Simulation summary

[r²SCAN] zirconia (ZrO2) in Pnma: isochoric heat capacity (50 K) = 4.8 J/(mol K), isochoric heat capacity (100 K) = 18.0 J/(mol K), isochoric heat capacity (200 K) = 42.3 J/(mol K), isochoric heat capacity (298 K) = 55.8 J/(mol K), isochoric heat capacity (600 K) = 69.0 J/(mol K), isochoric heat capacity (1000 K) = 72.6 J/(mol K); vs experiment: ZrO2 (phase not stated): heat capacity = 56.1 J/(mol K) (300 K, tabulated as constant-volume specific heat)
[r²SCAN] LaRhPt4 in Cmmm: energy above hull = 0.0 meV/atom, cohesive energy = 6.11 eV/atom, states at Fermi level = 0.53 per eV per atom, unenhanced Sommerfeld coefficient = 7.56 mJ/(mol K²), density = 15.39 g/cm³, formation energy with spin-orbit coupling = -0.743 eV/atom
[r²SCAN] CrPd₅Zn₂ in Pbam: energy above hull = 54 meV/atom, cohesive energy = 3.71 eV/atom, states at Fermi level = 0.46 per eV per atom, unenhanced Sommerfeld coefficient = 8.64 mJ/(mol K²), density = 10.23 g/cm³
[r²SCAN] MoRh in P-6m2: entropy at 298.15 K = 64.30 J/(mol K)
[r²SCAN] Rb₂AgPbF₆ in I4/m: energy above hull = 26 meV/atom, cohesive energy = 3.61 eV/atom, states at Fermi level = 0.16 per eV per atom, unenhanced Sommerfeld coefficient = 3.8 mJ/(mol K²), density = 5.36 g/cm³, formation energy with spin-orbit coupling = -2.331 eV/atom
[r²SCAN+U] LuVO₃ perovskite: isochoric heat capacity (50 K) = 14.5 J/(mol K), isochoric heat capacity (100 K) = 36.5 J/(mol K), isochoric heat capacity (200 K) = 74.5 J/(mol K), isochoric heat capacity (298 K) = 95.5 J/(mol K), isochoric heat capacity (600 K) = 116.0 J/(mol K), isochoric heat capacity (1000 K) = 121.5 J/(mol K); vs experiment: heat capacity = 99.6 J/(mol K) (298 K)
[GGA-PBEsol] Mg2PdAg in Fm-3m: lowest optical phonon at the zone centre (negative if imaginary) = 95.00 cm⁻¹, mean linear thermal expansion coefficient at 300 K = 17.84 10⁻⁶/K, mean Grüneisen parameter at 300 K = 1.995, heat capacity at constant pressure at 300 K = 97.60 J/(mol K), entropy at 298.15 K = 142.68 J/(mol K)
[r²SCAN] Ca₃Mg₃Ga₈ in Immm: energy above hull = 17 meV/atom, cohesive energy = 2.87 eV/atom, states at Fermi level = 0.28 per eV per atom, unenhanced Sommerfeld coefficient = 9.2 mJ/(mol K²), density = 4.33 g/cm³
[r²SCAN] Sc₆PdIn₅ in Cmmm: energy above hull = 60 meV/atom, cohesive energy = 3.93 eV/atom, states at Fermi level = 0.71 per eV per atom, unenhanced Sommerfeld coefficient = 19.9 mJ/(mol K²), density = 6.12 g/cm³
[PBEsol+DMFT] Ni₃In₂Se₂ in R3̄m: electronic heat capacity coefficient γ = 10.563 mJ/(mol K²)
[r²SCAN+rVV10] GaTeS3 in P21/c: vibrational entropy (50 K) = 26.0 J/(mol K), vibrational entropy (100 K) = 64.0 J/(mol K), vibrational entropy (200 K) = 124.5 J/(mol K), vibrational entropy (298 K) = 168.0 J/(mol K), vibrational entropy (600 K) = 250.5 J/(mol K), vibrational entropy (1000 K) = 313.0 J/(mol K)
[PBEsol+DMFT] Ta₄ZrFe₅ in P4/mmm, external pressure of 6 GPa: electronic heat capacity coefficient γ = 72.08 mJ/(mol K²)